First-principles data

In3Al2As3Sb2 in Imm2 was studied in PBEsol, where its absorption edge at α = 10 μm⁻¹ equals 1.602 eV, its reflectance R at λ = 589 nm equals 41.94 %, its refractive index at a wavelength of 589 nm equals 4.282, its extinction coefficient k at 589 nm equals 1.266, its refractive index at a wavelength of 193 nm equals 0.877 and its extinction coefficient k at 193 nm equals 2.274.
Within r²SCAN+rVV10, the (101) surface of NbSbS3 in Pnma is found to have a surface energy per unit area of 0.44 J/m².
Within r2SCAN, Y5Ge2Sb2 in Cmce is found to have a bulk modulus K of 67 GPa.
Within r²SCAN+rVV10 with HSE06 band edges, the point defect Sb_{Sn} in 1T-SnSe2 is found to have a photoluminescence linewidth at 300 K for recombination of a valence-band hole with the defect in charge state 0 of 0.25 eV.
The (101) surface of TaFeP in Pnma (no spin) was studied in r2SCAN, where its WF equals 4.05 eV.
Sc2PbTe in R-3m was studied in r²SCAN+rVV10, with independent particles, where its extinction coefficient k of the film at 365 nm equals 2.15 and its n_film(365 nm) equals 2.56.
Within r2SCAN, La2Ni3RhAs4 in P-4m2, tetragonal is found to have a rhodium site moment of 0.42 μB.
Within PBEsol, NbMo5 in Cmmm, orthorhombic (remark: without LO-TO splitting) is found to have a maximum zone-center phonon frequency (no LO-TO splitting) of 271 1/cm.